Computed values

At the rev-vdW-DF2 level, Li2HfS3 (Immm, #71) shows a magnetic moment per formula unit of 0.00 μB.
At the TPSS level, MnCo2Al (Fm-3m) shows a magnetic moment per formula unit of 4.00 μB.
At the r²SCAN level, LiMgBO3 (C2/c, #15) shows a magnetic moment per formula unit of 0.00 μB.
According to HSEsol, Ba24IrSb7(BO3)8 (P-3m1) has a magnetic moment per formula unit of 0.00 μB.